Simulation summary

* Ag5Au (space group P4/mmm): r2SCAN meta-GGA E_hull 15 meV per atom, energy of cohesion 2.99 eV/atom, Fermi-level density of states 0.26 per eV per atom, bare Sommerfeld coefficient 3.66 mJ/(mol K²), crystallographic density D_x 11.76 g cm⁻³, ΔE_f with SOC -0.027 eV/atom
* intermetallic Fe2In3 (space group No. 164), +2% biaxial strain in the (0001) plane: PBEsol+DMFT linear specific heat coefficient γ 150.10 mJ/(mol K²)
* Mg3Ir4Si (magnesium iridium silicide) (space group No. 139): r2SCAN meta-GGA E_hull 23 meV per atom, energy of cohesion 5.32 eV/atom, Fermi-level density of states 0.25 per eV per atom, bare Sommerfeld coefficient 4.80 mJ/(mol K²), crystallographic density D_x 12.9 g cm⁻³, ΔE_f with SOC -0.509 eV/atom
* TaNiP (tantalum nickel phosphide) (space group No. 62): r2SCAN meta-GGA constant-volume heat capacity at 50 K 14.1 J/(mol K), constant-volume heat capacity at 100 K 36.9 J/(mol K), constant-volume heat capacity at 200 K 59.1 J/(mol K), constant-volume heat capacity at 298 K 66.6 J/(mol K), constant-volume heat capacity at 600 K 72.6 J/(mol K), constant-volume heat capacity at 1000 K 74.1 J/(mol K)
* MnCr2Se2S2 (space group No. 216): r2SCAN meta-GGA constant-volume heat capacity at 50 K 32.9 J/(mol K), constant-volume heat capacity at 100 K 89.6 J/(mol K), constant-volume heat capacity at 200 K 142.8 J/(mol K), constant-volume heat capacity at 298 K 158.9 J/(mol K), constant-volume heat capacity at 600 K 170.8 J/(mol K), constant-volume heat capacity at 1000 K 172.9 J/(mol K)
* BaRhAsO6 (space group No. 149): r2SCAN meta-GGA S_vib at 50 K 16.2 J/(mol K), S_vib at 100 K 49.5 J/(mol K), S_vib at 200 K 117.0 J/(mol K), S_vib at 298 K 176.4 J/(mol K), S_vib at 600 K 308.7 J/(mol K), S_vib at 1000 K 417.6 J/(mol K)
* V2ZnN (vanadium zinc nitride) (space group No. 194): r2SCAN meta-GGA E_hull 64 meV per atom, energy of cohesion 4.66 eV/atom, Fermi-level density of states 0.45 per eV per atom, bare Sommerfeld coefficient 4.24 mJ/(mol K²), crystallographic density D_x 6.49 g cm⁻³
* Ba6IrCu2 (space group Pnnm): r2SCAN meta-GGA E_hull 68 meV per atom, energy of cohesion 3.09 eV/atom, Fermi-level density of states 0.54 per eV per atom, bare Sommerfeld coefficient 11.52 mJ/(mol K²), crystallographic density D_x 4.61 g cm⁻³, ΔE_f with SOC -0.059 eV/atom
* LaMgCuGe2 (lanthanum magnesium copper germanide) (space group No. 119): r2SCAN meta-GGA E_hull 54 meV per atom, energy of cohesion 4.03 eV/atom, Fermi-level density of states 0.46 per eV per atom, bare Sommerfeld coefficient 5.40 mJ/(mol K²), crystallographic density D_x 6.17 g cm⁻³
* intermetallic Sc3Ru2PdIn3 (10-10) (space group No. 189), 19.8 Å film: PBEsol+DMFT linear specific heat coefficient γ 16.056 mJ/(mol K²)
* intermetallic Co5In3 (space group No. 229): PBEsol+DMFT linear specific heat coefficient γ 42.336 mJ/(mol K²)
* junitoite (CaZn2Si2O7·H2O): r2SCAN meta-GGA S_vib at 50 K 15 J/(mol K), S_vib at 100 K 60 J/(mol K), S_vib at 200 K 159 J/(mol K), S_vib at 298 K 244 J/(mol K), S_vib at 600 K 441 J/(mol K), S_vib at 1000 K 609 J/(mol K)
* intermetallic Cd2InBi5 (space group No. 8): r²SCAN+rVV10 E_hull 105 meV per atom, energy of cohesion 2.16 eV/atom, Fermi-level density of states 0.40 per eV per atom, bare Sommerfeld coefficient 7.52 mJ/(mol K²), crystallographic density D_x 9.72 g cm⁻³, ΔE_f with SOC 0.098 eV/atom
* intermetallic Na9Sn4 (space group No. 194): r2SCAN meta-GGA E_hull 0.0 meV per atom, energy of cohesion 1.99 eV/atom, Fermi-level density of states 0.30 per eV per atom, bare Sommerfeld coefficient 9.1 mJ/(mol K²), crystallographic density D_x 3.12 g cm⁻³, ΔE_f with SOC -0.248 eV/atom
* intermetallic TaMo2 (space group No. 123): r2SCAN meta-GGA E_hull 19 meV per atom, energy of cohesion 6.57 eV/atom, Fermi-level density of states 0.44 per eV per atom, bare Sommerfeld coefficient 3.09 mJ/(mol K²), crystallographic density D_x 12.66 g cm⁻³, ΔE_f with SOC -0.170 eV/atom
* intermetallic Ta6MnIn (space group No. 200): r2SCAN meta-GGA E_hull 67 meV per atom, energy of cohesion 6.64 eV/atom, Fermi-level density of states 0.62 per eV per atom, bare Sommerfeld coefficient 11.60 mJ/(mol K²), crystallographic density D_x 14.63 g cm⁻³, ΔE_f with SOC 0.027 eV/atom
* intermetallic Y3Co2Zn (space group No. 123): PBEsol+DMFT linear specific heat coefficient γ 18.084 mJ/(mol K²)
* B2 PdIn: r2SCAN meta-GGA linear CTE α_avg (300 K) 18.89 ppm/K, Grüneisen γ(300 K) 3.265, isobaric heat capacity C_p at room temperature 51.90 J/(mol K), standard entropy at 298.15 K 89.10 J/(mol K)
* Rh2CuGe (rhodium copper germanide) (space group No. 123): r2SCAN meta-GGA E_hull 90 meV per atom, energy of cohesion 4.97 eV/atom, Fermi-level density of states 0.55 per eV per atom, bare Sommerfeld coefficient 5.24 mJ/(mol K²), crystallographic density D_x 10.81 g cm⁻³
* MnV2B4 (manganese vanadium boride) (space group No. 71), on the lattice of MnFe2B4: PBEsol+DMFT linear specific heat coefficient γ 32.760 mJ/(mol K²)
* NaBaP3O9 (space group No. 19): r2SCAN meta-GGA S_vib at 50 K 25 J/(mol K), S_vib at 100 K 78 J/(mol K), S_vib at 200 K 178 J/(mol K), S_vib at 298 K 260 J/(mol K), S_vib at 600 K 447 J/(mol K), S_vib at 1000 K 609 J/(mol K)
* Cr3GaC2 (space group P63/mmc), +1% uniaxial strain along [11-20], other dimensions held: PBEsol+DMFT linear specific heat coefficient γ 22.896 mJ/(mol K²)
* Ga2AlCrO6 (space group R3): r²SCAN+U S_vib at 50 K 3 J/(mol K), S_vib at 100 K 21 J/(mol K), S_vib at 200 K 80 J/(mol K), S_vib at 298 K 141 J/(mol K), S_vib at 600 K 284 J/(mol K), S_vib at 1000 K 404 J/(mol K)
* intermetallic Mg6AgZn5 (space group No. 65): r2SCAN meta-GGA E_hull 56 meV per atom, energy of cohesion 1.80 eV/atom, Fermi-level density of states 0.28 per eV per atom, bare Sommerfeld coefficient 7.9 mJ/(mol K²), crystallographic density D_x 4.60 g cm⁻³
* ScV2 (space group I4/mmm), (110) surface, 4.5 Å film: PBEsol+DMFT linear specific heat coefficient γ 23.748 mJ/(mol K²)
* intermetallic ZrCo2Ni4 (101) (space group No. 139), 7.3 Å film: PBEsol+DMFT linear specific heat coefficient γ 70.70 mJ/(mol K²)
* YAu2Si2 (space group I4/mmm): GGA-PBEsol lowest Γ-point phonon frequency excluding acoustic modes (imaginary reported as negative) 52.62 cm-1, linear CTE α_avg (300 K) 12.86 ppm/K, Grüneisen γ(300 K) 2.323, isobaric heat capacity C_p at room temperature 119.25 J/(mol K), standard entropy at 298.15 K 184.50 J/(mol K)
* intermetallic Y3Ag2Al7 (space group No. 166): r2SCAN meta-GGA S_vib at 50 K 28 J/(mol K), S_vib at 100 K 106 J/(mol K), S_vib at 200 K 251 J/(mol K), S_vib at 298 K 356 J/(mol K), S_vib at 600 K 556 J/(mol K), S_vib at 1000 K 707 J/(mol K)
* intermetallic SrCo2Al5 (space group No. 71): r2SCAN meta-GGA E_hull 99 meV per atom, energy of cohesion 3.98 eV/atom, Fermi-level density of states 0.58 per eV per atom, bare Sommerfeld coefficient 10.96 mJ/(mol K²), crystallographic density D_x 4.04 g cm⁻³
* Hf2BTe (space group No. 194): a learned potential, harmonic, at constant volume, on a structure that the potential relaxed and DFT didn't constant-volume heat capacity C_V at 298 K (MLIP, harmonic approximation) 86.8 J/(mol K)
* CsPrS2 (cesium praseodymium sulfide) (space group No. 166): r²SCAN+rVV10 S_vib at 50 K 24.4 J/(mol K), S_vib at 100 K 61.6 J/(mol K), S_vib at 200 K 117.6 J/(mol K), S_vib at 298 K 154.4 J/(mol K), S_vib at 600 K 222.4 J/(mol K), S_vib at 1000 K 272.8 J/(mol K)
* intermetallic TaNbW2 (110) (space group No. 123), 4.5 Å film: PBEsol+DMFT linear specific heat coefficient γ 12.564 mJ/(mol K²)